compound	symmetry	theory	result
Zr₅CuSn₃	P6₃/mcm	r2SCAN	volume of the conventional unit cell 380.3 Å³; number of formula units Z 2
Ga₆AlN₃As₄	Imm2	r2SCAN	volume of the conventional unit cell 482.2 Å³; number of formula units Z 2
Cs₂H(SH)	I4/m	r2SCAN+rVV10	volume of the conventional unit cell (40 atoms) 1041 Å³
LaPtSiGe	Amm2	PBEsol	volume of the conventional unit cell (Z = 4) 318.8 Å³
Zn₄Te₃Se	P4̄3m	PBE+D3(BJ)	volume of the conventional unit cell 216.5 Å³; number of formula units Z 1
PbGe	Pmma	optB88-vdW	volume of the conventional unit cell 133.6 Å³; number of atoms in the cell 4
Na₂SnI₃Cl	Amm2	r2SCAN	volume of the conventional unit cell 504.4 Å³; number of formula units Z 2
Na₃LiFe₄Se₈	P1	PBE	volume of the conventional unit cell 417.1 Å³; number of formula units Z 1
VNi₅	F4̄3m	PBEsol	volume of the conventional unit cell (Z = 4) 263.3 Å³
Sr2CaWO6	P21/c	optB88-vdW	volume of the conventional unit cell 279.4 Å³; number of atoms in the cell 20
BiGaTiS₅	Pna2₁	r2SCAN+rVV10	volume of the conventional unit cell (Z = 4) 699.8 Å³
Ba₃Dy₄O₉	R3	r2SCAN	volume of the conventional unit cell (hexagonal axes) 816.5 Å³; number of atoms in the cell 48; volume per atom 17.01 Å³